Computed values

PET-OMat-S (machine-learned potential) predicts that PbGe2Si7 (space group R3m) has a formation energy per atom of 0.15 eV per atom. r2SCAN + SOC predicts that holes in Sr2RuH6 (space group Fm-3m) (remark: The holes are so heavy that they may hop rather than move in bands, which the calculation assumes) has a thermopower S with 1e+18 carriers/cm³ at 600 K of 908 μV/K, a thermopower S with 1e+19 carriers/cm³ at 600 K of 710 μV/K, a thermopower S with 1e+20 carriers/cm³ at 600 K of 512 μV/K and a thermopower S with 1e+21 carriers/cm³ at 600 K of 317 μV/K. r2SCAN+rVV10 with HSE06 band edges gives Eu on Al's site in AlSb (space group F-43m) (in the growth that favours it most) an E_f(q = +2, EF = E_VBM) of 2.87 eV, an E_f(q = +1, EF = E_VBM) of 1.97 eV, an E_f(q = 0, EF = E_VBM) of 2.48 eV, an E_f(q = -1, EF = E_VBM) of 3.17 eV and an E_f(q = -2, EF = E_VBM) of 5.28 eV. r²SCAN gives intermetallic Ba3Ca2Au3 (space group Cmcm) an EFG Vzz (Ca) of 1.10 ×10²¹ V/m², an electric field gradient asymmetry η at the calcium nucleus of 0.27, an absolute value of the nuclear quadrupole coupling constant of calcium of 1.08 MHz and a maximum calcium nuclear quadrupole resonance (NQR) frequency of 0.231 MHz. PBEsol + SOC predicts that NiAs-type nickel bismuthide has a transition temperature Tc calculated with μ* set to 0.10 of 0.27 K and a transition temperature Tc calculated with μ* set to 0.16 of 0.00 K. r2SCAN+rVV10 gives PbFCl-type barium bromide fluoride (remark: without LO-TO splitting) an ω_max(Γ) of 271 cm^-1. r²SCAN gives intermetallic Sr4IrAu (space group P4/mmm) an iridium 5d occupation number per atom of 9.0, an occupied Ir 5d band center relative to the Fermi level of -1.63 eV, a gold 5d occupation number per atom of 9.9 and an occupied Au 5d band center relative to the Fermi level of -4.87 eV. r2SCAN+rVV10 gives the sodium neptunium bromide NaNpBr5 (space group C2/c) an unsigned on-site spin magnetic moment (Np, w/ SOC) of 2.81 μ_B. r2SCAN+rVV10 predicts that K3OCl (space group Pnma) has a specific heat capacity at constant volume cV (T = 298 K) of 0.702 J g⁻¹ K⁻¹. r²SCAN gives V2FePt (space group P4/mmm) an interband imaginary permittivity ε″ at 0.5 eV of 97, an interband imaginary permittivity ε″ at 0.75 eV of 64, an interband imaginary permittivity ε″ at 1 eV of 42, an interband imaginary permittivity ε″ at 1.25 eV of 39, an interband imaginary permittivity ε″ at 1.5 eV of 39 and an interband imaginary permittivity ε″ at 2 eV of 33. r²SCAN predicts that the yttrium silver hafnium sulfide YAgHfS4 (space group Imma) has an Ag-projected ⟨ωph⟩ of 76 cm^-1, an Y-projected ⟨ωph⟩ of 146 cm^-1, a Hf-projected ⟨ωph⟩ of 108 cm^-1 and a S-projected ⟨ωph⟩ of 247 cm^-1. r²SCAN predicts that the 237Np Mössbauer effect in potassium neptunium oxide K5Np3O12 (space group P-62m) has a Np isomer shift relative to NpAl2 of -61 mm/s.